## Cu3Sc2(SeO3)6 [P21/c]
r²SCAN+U results
energy above hull: 0.0 meV/atom
density: 4.18 g/cm³

## Au5In2 intermetallic [Cccm, no. 66]
PET-OMat-S (machine-learned potential) results
energy of formation: -0.15 eV/atom

## NiAlIO6 [P42nm]
r2SCAN meta-GGA results
electron mass (in the ab plane): 0.46 m_e
electron mass (along c): 0.42 m_e

## barium lanthanum indium selenide (BaLa2In2Se7) [Pbam, no. 55]
vdW-DF2 results
energy of formation: -1.49 eV/atom

## (XeF2)(N2O4) [P-1]
r²SCAN+rVV10 results
shear modulus: 8.7 GPa
Young's modulus: 21.7 GPa
Poisson ratio: 0.25
density: 3.18 g/cm³
hydrostatic bulk modulus: 13.7 GPa
universal anisotropy index: 1.4

## Ru(0001)/tugarinovite-structured MoO2(100)
r²SCAN+rVV10 results
work of separation: 2.14 J/m²
work of adhesion (at most twice the metal's surface energy): 2.14 J/m²
contact angle: 110 degrees
spacing: 1.92 Å

## nickel hafnium antimonide (Ni2HfSb) [P63/mmc, no. 194]
r2SCAN meta-GGA results
remark: with spin-orbit coupling
energy above competing phases: 54 meV/atom

## PdPt5Ag2 intermetallic [Immm, no. 71]
r2SCAN meta-GGA results
remark: without LO-TO splitting
top optical phonon: 214 cm-1

## W(110)/C-terminated antiperovskite-structured Ti3AlC(111)
r²SCAN+rVV10 results
work of separation: 5.66 J/m²
work of adhesion (at most twice the metal's surface energy): 5.66 J/m²
contact angle: 63.4 degrees
spacing: 1.24 Å

## Hg2CdO6Se [P-1, no. 2]
r2SCAN meta-GGA results
field gradient Vzz (Cd): -4.32 ×10²¹ V/m²
field gradient's asymmetry (Cd): 0.90
field gradient Vzz (Se): -2.39 ×10²¹ V/m²
field gradient's asymmetry (Se): 0.39

## CuNiF6 [R-3]
r²SCAN+U results
highest phonon frequency: 613 cm-1
highest longitudinal phonon frequency at gamma: 612 cm-1
mean phonon frequency: 308 cm-1
Debye temperature of the mean phonon frequency: 591 K
widest phonon gap: 0 cm-1
zero point energy: 57.3 meV/atom

## silver zinc indium sulfide (AgZn2InS4) [I-42m, no. 121]
TASK results
theoretical excess of the least direct gap over the band gap in TASK: 0.00 eV

## 15R-SiC [R3m], Ni on Si's site, site 3a at 0 0 0
r²SCAN with HSE06 band edges results
unpaired electrons (charge +2): 0.00
unpaired electrons (charge +1): 1
unpaired electrons (charge 0): 2
unpaired electrons (charge -1): 3
unpaired electrons (charge -2): 2

## BaYSe2F [P4/mmm]
r²SCAN+rVV10 results
mean phonon frequency (Ba): 61 cm-1
mean phonon frequency (Y): 175 cm-1
mean phonon frequency (Se): 118 cm-1
mean phonon frequency (F): 233 cm-1

## Ba6Au5Sn intermetallic [Immm, no. 71]
r2SCAN meta-GGA results
field gradient Vzz (Sn): 7.26 ×10²¹ V/m²
field gradient's asymmetry (Sn): 0.90

## Sn7SBr12 [R-3, no. 148]
r²SCAN+rVV10 results
nearest neighbours (Sn–Br): 2.91 Å
nearest neighbours (Sn–S): 2.95 Å